Compound & Symmetry & Theory & ε$_{s}$ \\
\hline
monoclinic CsSnCl3 & P21/c & r2SCAN and r2SCAN+rVV10 & 8.0 \\